- Y3GaN2 [No. 194]: r2SCAN meta-GGA total spin moment per formula unit 0.00 μB
- EuRhGeH [No. 129]: r2SCAN meta-GGA magnetic moment 6.81 μB per formula unit
- RbNbMoO6 [No. 8]: r2SCAN meta-GGA magnetic moment per formula unit 0.00 μB
- Os8In2P [No. 123]: r2SCAN meta-GGA total magnetic moment 0.00 μB/formula unit
- TeOF2 [P21]: r2SCAN meta-GGA magnetic moment 0.00 μB per formula unit
- Co3PtN [No. 221]: HSE06 hybrid DFT total magnetic moment per formula unit 6.17 μB
- Y3ZrPt12 [No. 123]: r2SCAN meta-GGA total spin moment per formula unit 0.00 μB
- BaVO3 [No. 127]: HSE06 hybrid DFT total spin moment per formula unit 0.00 μB
- Sr3Ti4Cr2O15 [No. 5]: PBE+U (remark: another spin order may be lower) total spin moment per formula unit 4.01 μB
- CsBa2Ta2O6(BO3) [No. 113]: r2SCAN meta-GGA magnetic moment 0.00 μB per formula unit
- BaHgPaBr6 [No. 163]: r2SCAN+rVV10 magnetic moment per formula unit 1.00 μB
- MnFeHfN3 [No. 12]: r2SCAN meta-GGA total magnetic moment per formula unit 0.00 μB
- Cd16Ga16O15N16Te [No. 1]: HSE06 hybrid DFT total magnetic moment per formula unit 0.00 μ_B
- CsMn2P2 [No. 139]: PW91 (remark: other calculations of this phase find no net moment) magnetic moment per formula unit 3.52 μB
- KScMo3O8 [No. 186]: r2SCAN+U total spin moment 0.00 μB/formula unit
- KCrSeS [R3m]: r2SCAN meta-GGA total spin moment 3.0 μB per formula unit
- Sr2ScGaO5 [No. 46]: GGA-PBE magnetic moment 0.00 μB/formula unit
- Na2CoF6 [Fm-3m]: HSE06 hybrid DFT (remark: another spin order may be lower) total spin moment 1.00 μB/formula unit
- PuZrF7 [No. 4]: r2SCAN meta-GGA total magnetic moment 5.00 μB per formula unit
- Eu3Bi2 [No. 167]: PBEsol+SOC (remark: another spin order may be lower) total magnetic moment 20.90 μB/formula unit
- LaMn2SbAs [No. 63]: HSE06 hybrid DFT (remark: another spin order may be lower) total magnetic moment 8.82 μB per formula unit
- NbRh2Fe [No. 123]: PBEsol+SOC (remark: other calculations of this phase find no net moment) magnetic moment 3.10 μB/formula unit
- C6H23N3NiO7S [No. 2]: HSE06 hybrid DFT (remark: another spin order may be lower) magnetic moment per formula unit 2.00 μB
- CdInAsS [No. 160]: HSE06+D3 magnetic moment 0.00 μB/formula unit
- Cu8Al7VO16 [R-3m]: B3LYP total magnetic moment 0.00 μB/formula unit
- PbTiO3 [No. 63]: HSE06 hybrid DFT net moment 0.00 μB/formula unit
- CuTe [No. 156]: r2SCAN meta-GGA magnetic moment 0.00 μB/formula unit
- RbNi2S2 [No. 139]: r2SCAN meta-GGA (remark: the magnetic order is undecided) total magnetic moment 2.92 μB/formula unit
- MnSnS4 [P2/m]: rVV10+SOC (remark: other calculations of this phase find no net moment) magnetic moment 2.84 μB/formula unit
- C15 TaCo2 [Fd-3m]: r2SCANh total magnetic moment 3.32 μB/formula unit
- thiospinel CuCr2S4: r2SCAN meta-GGA total magnetic moment 5.11 μB/formula unit
- CsAuS3 [No. 14]: GGA-PBEsol total spin moment 0.00 μB/formula unit